Simulation summary

* Be3ZnSe4 in P-43m, I substituting for Se, 1 in 32: DFT (r2SCAN) (remark: doubtful) substitution energy 3.12 eV
* LiScVF6 in P42nm: r²SCAN+U mean Bader basin volume (Li) 3.0 Å³, mean Bader basin volume (Sc) 8.2 Å³, mean Bader basin volume (V) 10.4 Å³, mean Bader basin volume (F) 14.2 Å³